Sr$_{2}$MgRuSi$_{2}$ (space group P4/nmm), elements: metals by GGA-PBEsol -> lowest energy change on exchanging the positions of two dissimilar atoms 2.03 eV